Simulation summary

Ba-Mg-Li compound Ba₄Mg₃Li [No. 123]
functional: r2SCAN+SOC
volume of the conventional unit cell: 340.6 Å³
number of atoms in the cell: 8
volume per atom: 42.57 Å³

Y3ScHf4Ag4 [Cm]
functional: HSEsol
volume of the unit cell: 533.6 Å³
number of atoms in the cell: 24

MgVO₅PF₂ [No. 41]
functional: r²SCAN
cell volume V: 945.6 Å³
number of formula units Z: 8
volume per atom: 11.82 Å³

sodium copper vanadium fluoride (Na₂CuV₂F₁₄) [No. 2]
functional: r2SCAN+U+rVV10
volume of the conventional unit cell (38 atoms): 478.0 Å³
volume per atom: 12.58 Å³

IrSbFe₂O₆ [No. 36]
functional: PBE+U
unit-cell volume: 660.0 Å³
number of formula units Z: 4
volume per atom: 16.50 Å³

zirconium aluminum gallium phosphide (Zr₆AlGaP) [No. 174]
functional: N12
unit cell volume: 176.8 Å³
number of atoms in the cell: 9
volume per atom: 19.64 Å³

Mn3Co2 [C2/m]
functional: PET-OMat-S (machine-learned potential)
conventional cell volume: 111.3 Å³
number of atoms in the cell: 10
volume per atom: 11.13 Å³

Cs2Mg3SnP4 [Cm]
functional: r2SCAN+rVV10
cell volume: 552.4 Å³
number of formula units Z: 2

FePd6Pb2 [I4/mmm]
functional: r²SCAN
unit cell volume: 609.8 Å³
number of formula units Z: 4

Ga6PAs4Sb [P3m1]
functional: rSCAN
unit cell volume (Z = 1): 281.1 Å³

calcium beryllium selenide (CaBeSe₂) [No. 122]
functional: GGA-PBEsol
conventional cell volume: 341.6 Å³
number of atoms in the cell: 16

HfTaCN [No. 25]
functional: GGA-PBE
unit cell volume: 95.14 Å³
number of atoms in the cell: 8

NbCo2As3 [P-6m2]
functional: r2SCAN+rVV10
unit cell volume: 88.50 Å³
number of formula units Z: 1
volume per atom: 14.75 Å³

Ba-Ta-Ru compound BaTa₁₆Ru₉ [No. 129]
functional: r²SCAN
volume of the conventional unit cell: 955.2 Å³
number of atoms in the cell: 52

alpha-Fe
functional: revTPSS
volume of the conventional unit cell (2 atoms): 21.72 Å³

zirconium nitride (ZrN) [No. 194]
functional: SevenNet-l3i5 (machine-learned potential)
unit cell volume: 51.16 Å³
number of formula units Z: 2

wurtzite InN
functional: PET-OMAD-S (machine-learned potential)
volume of the conventional unit cell: 62.12 Å³
number of formula units Z: 2

praseodymium magnesium silicide (PrMg₆Si₂) [No. 123]
functional: r²SCAN
volume of the conventional unit cell: 195.5 Å³
number of atoms in the cell: 9

Mg-Hf-Ni-Zn compound MgHfNiZn [No. 216]
functional: PET-OMat-S (machine-learned potential)
conventional cell volume (16 atoms): 256.2 Å³

W-Ag compound WAg [No. 65]
functional: r²SCAN
unit cell volume: 66.20 Å³
number of atoms in the cell: 4
volume per atom: 16.55 Å³

silver bismuth sulfide (AgBiS₂) [No. 15]
functional: r²SCAN
volume of the unit cell (32 atoms): 755.8 Å³
volume per atom: 23.62 Å³

PaSb [R-3m]
functional: r²SCAN
unit cell volume (hexagonal axes, 6 atoms): 180.8 Å³

AgAlO2 [I-42d]
functional: MACE-MPA-0 (machine-learned potential)
conventional cell volume (Z = 4): 211.1 Å³

TaC₂O₄ [No. 69]
functional: r2SCAN+rVV10
volume of the unit cell (Z = 8): 852.3 Å³
volume per atom: 15.22 Å³